Calculated properties

- Sn2GeSi (space group R3m, no. 160): HSE volume of the unit cell (hexagonal axes) 672.2 Å³, number of atoms in the cell 24
- Ga3In2N4Sb (space group Cm): HSE03 volume of the unit cell 310.6 Å³, number of formula units Z 2, volume per atom 15.53 Å³
- CaTi2In2Ga2 (space group Imm2, no. 44): DFT-LDA volume of the unit cell (14 atoms) 262.0 Å³
- Sc4CS (space group Imma): r²SCAN volume of the unit cell (Z = 4) 465.6 Å³, volume per atom 19.40 Å³
- SrSbAsO6 (space group P312, no. 149): SevenNet-l3i5 (machine-learned potential) volume of the unit cell (Z = 1) 126.3 Å³, volume per atom 14.04 Å³
- BaPbO2 (space group Fdd2, no. 43): r²SCAN volume of the unit cell 641.0 Å³, number of formula units Z 8, volume per atom 20.03 Å³
- Rb3Bi2I6Br3 (space group P21/c, no. 14): r²SCAN+rVV10 volume of the unit cell (Z = 4) 2340 Å³, volume per atom 41.78 Å³
- KLaGe4 (space group P-3m1, no. 164): r²SCAN volume of the unit cell (6 atoms) 156.8 Å³, volume per atom 26.13 Å³
- KGaO2 (space group I-42d): r²SCAN volume of the unit cell (16 atoms) 241.1 Å³
- HfPdSi (space group Pnma, no. 62): PET-OMat-S (machine-learned potential) volume of the unit cell 195.2 Å³, number of atoms in the cell 12
- Fe3Cu3Sb2As (space group P-6, no. 174): r²SCAN (remark: not the ground state) volume of the unit cell 146.7 Å³, number of atoms in the cell 9
- Cu3Au-type HfRh3: r²SCAN volume of the unit cell (4 atoms) 59.92 Å³, volume per atom 14.98 Å³